Simulation summary

C₄H₂₀MnN₄O₁₈V₆(011̄) surface [P1̄], top layer H (out of O₂H₂), then a half-occupied layer of H, COH (out of C₂OH₂), a half-occupied layer of H, 2 N, CH (out of C₂OH₂), a half-occupied layer of H, VO₂, H, O₂H (out of O₂H₂) and O | r2SCAN+U+rVV10 | position of filled surface states above the valence band edge: 0.18 eV | mean in-plane tensile surface stress: 0.3 N/m
La4Cu3In [Pmm2] | r2SCAN | La 5d contribution to N(EF) in states per eV per La atom: 1.07 | La 4f contribution to N(EF) in states per eV per La atom: 0.11 | Cu 3d contribution to N(EF) in states per eV per Cu atom: 0.083 | In 5s contribution to N(EF) in states per eV per In atom: 0.016 | In 5p contribution to N(EF) in states per eV per In atom: 0.39